Computed values

crystal	symmetry	system	method	result
ordered AgI0.25Cl0.75	I-42m	-	r2SCAN+rVV10	theoretical least direct gap with spin-orbit coupling 1.51 eV
Zn3V4Zr2N3	C2/c	-	r²SCAN	elastic constant (C46) -1.7 GPa
ZnCd2CaO4	P2/m	-	r²SCAN	energy above hull 78 meV/atom; cohesive energy 3.91 eV/atom; density 6.59 g/cm³
Li6UO6	R-3m	at 300 K	r²SCAN	lattice thermal conductivity within one 100 nm grain (a) 7.0 W/(m K); lattice thermal conductivity within one 100 nm grain (b) 7.0 W/(m K); lattice thermal conductivity within one 100 nm grain (c) 6.4 W/(m K)